Calculated properties

With r²SCAN+rVV10, we obtain for Cu2ZnSiSeS3 [Cm] a net moment m per formula unit of 0.00 Bohr magnetons. With r²SCAN+rVV10, we obtain for CsLiBe2I3Br3 [P1] a net moment m per formula unit of 0.00 Bohr magnetons. Calculations on Mn9Pd10Ge8 [R3] with r2SCAN yield a net moment m per formula unit of 35.40 Bohr magnetons. With r2SCAN, we obtain for Na3MnS4 [P-421c] a net moment m per formula unit of 0.00 Bohr magnetons. Calculations on BaSr2Mn2O6 [I4/mmm] with r2SCAN (remark: another spin order may be lower) yield a net moment m per formula unit of 8.00 Bohr magnetons. With r2SCAN, we obtain for Sm2SiO5 [C2/c] (remark: 4f moments left out) a net moment m per formula unit of 0.00 Bohr magnetons. Calculations on Mn3SnP [R-3m] with PBE yield a net moment m per formula unit of 0.00 Bohr magnetons. With r²SCAN+rVV10, we obtain for LiOH·2H2O [P4mm] a net moment m per formula unit of 0.00 Bohr magnetons. Calculations on TiNiZn2 [Fm-3m] with r2SCAN yield a net moment m per formula unit of 0.00 Bohr magnetons. With PBE, we obtain for SrLa2Pt3Bi4 [I-42d] a net moment m per formula unit of 0.00 Bohr magnetons. With r²SCAN+D3(BJ), we obtain for HfTaV2S8 [P2/m] (remark: another spin order may be lower) a net moment m per formula unit of 2.88 Bohr magnetons. With r2SCAN, we obtain for AgBrF4 [I4/mcm] a net moment m per formula unit of 0.00 Bohr magnetons. Calculations on Mg2NiH6 [I4/mmm] with r2SCAN yield a net moment m per formula unit of 0.00 Bohr magnetons. Calculations on CuAlSi2N4 [Pc] with r²SCAN+rVV10 yield a net moment m per formula unit of 0.00 Bohr magnetons. With r2SCAN, we obtain for Ti9N [P63/mcm] a net moment m per formula unit of 0.00 Bohr magnetons. Calculations on Sc2CoAg [P4/mmm] with MS-PBEl (remark: doubtful; other calculations of this phase find no net moment) yield a net moment m per formula unit of 0.77 Bohr magnetons.